Computed values

Q: What does r2SCAN+SOC give for p-type carriers in BiAsTeSe2 [R3m] (remark: The undoped crystal's own electrons and holes change the coefficient by 10 μV/K or more up to 10¹⁸ per cm³ at 300 K, up to 10¹⁹ at 600 K and up to 10²⁰ at 900 K, and the second set's often at heavier doping and lower temperature too. Those values, of which some even have their sign reversed, hang on the gap, and on giving electrons and holes the same relaxation time. r2SCAN usually makes a gap too narrow. HSE06 gives these bands a gap of 0.24 eV)?
A: The S (300 K, doping 1e+18 cm⁻³) is 294 μV/K, the S (300 K, doping 1e+19 cm⁻³) is 228 μV/K, the S (300 K, doping 1e+20 cm⁻³) is 148 μV/K and the S (300 K, doping 1e+21 cm⁻³) is 41 μV/K.

Task: estimate the r2SCAN+SOC result for p-type carriers in Ag2MgGaF7 [Imma] (remark: The holes are so heavy that they may hop rather than move in bands, which the calculation assumes).
Answer: S (300 K, doping 1e+18 cm⁻³) 828 μV/K, S (300 K, doping 1e+19 cm⁻³) 630 μV/K, S (300 K, doping 1e+20 cm⁻³) 432 μV/K and S (300 K, doping 1e+21 cm⁻³) 235 μV/K

Q: What does r2SCAN+SOC give for p-type carriers in BaTa2O3(AsO4)2 [R-3m]?
A: The S (300 K, doping 1e+18 cm⁻³) is 739 μV/K, the S (300 K, doping 1e+19 cm⁻³) is 540 μV/K, the S (300 K, doping 1e+20 cm⁻³) is 343 μV/K and the S (300 K, doping 1e+21 cm⁻³) is 148 μV/K.

Task: estimate the r2SCAN+SOC result for p-type carriers in TlAsF6 [R-3].
Answer: S (300 K, doping 1e+18 cm⁻³) 775 μV/K, S (300 K, doping 1e+19 cm⁻³) 577 μV/K, S (300 K, doping 1e+20 cm⁻³) 378 μV/K and S (300 K, doping 1e+21 cm⁻³) 182 μV/K